First-principles data

[r2SCAN] Cd(OH)2 in P-3m1: unit cell volume = 49.90 Å³, number of formula units Z = 1
[r2SCAN] PdTlF5 in P2_12_12_1: unit cell volume (Z = 4) = 435.1 Å³
[r2SCAN+rVV10] KMnSb in P4/nmm: unit cell volume = 173.6 Å³, number of atoms in the cell = 6
[optB88-vdW] ordered Hf0.5Ti0.5O2 in P2/c: unit cell volume = 154.8 Å³, number of atoms in the cell = 12
[optB88-vdW] Ag2HOCl in P4mm: unit cell volume = 76.46 Å³, number of formula units Z = 1
[r2SCAN+rVV10] SrBr2·6H2O in P321: unit cell volume (Z = 1) = 233.9 Å³, volume per atom = 11.14 Å³
[PBEsol] YCo2B2 in Fddd: unit cell volume = 468.0 Å³, number of atoms in the cell = 40
[PET-OMAD-S (machine-learned potential)] zinc-blende BiGa in F-43m: unit cell volume = 253.2 Å³, number of formula units Z = 4
[r2SCAN] Al7Zn4Ca3 in C2/m: unit cell volume = 534.2 Å³, number of atoms in the cell = 28, volume per atom = 19.08 Å³
[PET-OMat-S (machine-learned potential)] PdCo2RuSi8 in R3m: unit cell volume (hexagonal axes, 36 atoms) = 512.7 Å³
[HSE06] VTaSe4 in P2/c (remark: doubtful): unit cell volume (Z = 2) = 264.1 Å³, volume per atom = 22.01 Å³
[r2SCAN] PtNi2Sb in I4/mmm: unit cell volume (16 atoms) = 226.4 Å³